DFT results

Compound	Space group	Functional	Remark	Total magnetic moment [μB per formula unit]
Ce6Ge3Br4Cl2	C2/m	rev-vdW-DF2	another spin order may be lower	5.43
SrIn3	Pm-3m	GGA-PBEsol	-	0.00
Co3Ru2	P4/mmm	PBEsol+SOC	another spin order may be lower	3.62
CaVO3	Pnma	r2SCAN+U	the magnetic order is undecided	1.0
Mg3Sb2	I41/acd	r²SCAN	-	0.00
1T-CrS2	-	DFT-LDA	doubtful: the cells may be in different spin or electronic states, so their differences needn't come from the stated change	2.04
NbVInC	P-3m1	r²SCAN	the magnetic order is undecided	0.00
Lu2NiSn6	Cmmm	GGA-PBE	-	0.00